DFT results

We ran r2SCAN on CaIn(PO₄)₂ (C2/m) and found that its ΔEf is -2.40 eV atom⁻¹.

We ran r2SCAN+rVV10 on RbGaS₂ (C2/c) and found that its ΔEf is -1.26 eV atom⁻¹.

When NiAg₂Si (I-4m2) is calculated with PBEsol, the ΔEf is 0.11 eV atom⁻¹.

We ran r2SCAN on Au₂PdAl (Cmcm) and found that its ΔEf is -0.40 eV atom⁻¹.